Simulation summary

Y10Sb3Se7 [C2/m], 121Sb Mössbauer spectrum by r²SCAN+rVV10 → ⟨δ⟩ relative to InSb 1.75 mm/s
BaPdPtSb2 [I4/mmm], 121Sb Mössbauer spectrum by r²SCAN+rVV10 → ⟨δ⟩ relative to InSb 0.44 mm/s
Sc6BiSb5 [C2/m], 121Sb Mössbauer spectrum by r²SCAN+rVV10 → ⟨δ⟩ relative to InSb 1.32 mm/s
Sb2O3 [P21/c], 121Sb Mössbauer spectrum by DFT-r2SCAN → ⟨δ⟩ relative to InSb -3.28 mm/s
Cs2NaSbF6 [R-3m], 121Sb Mössbauer spectrum by DFT-r2SCAN → ⟨δ⟩ relative to InSb -12.40 mm/s
CeAgSb2 [P4/nmm], 121Sb Mössbauer spectrum by r²SCAN+rVV10 → ⟨δ⟩ relative to InSb -0.04 mm/s
Sb3O7F [Cmmm], 121Sb Mössbauer spectrum by DFT-r2SCAN → ⟨δ⟩ relative to InSb 9.34 mm/s
FeSbO2Cl [P1], 121Sb Mössbauer spectrum by r²SCAN+rVV10 → ⟨δ⟩ relative to InSb -4.55 mm/s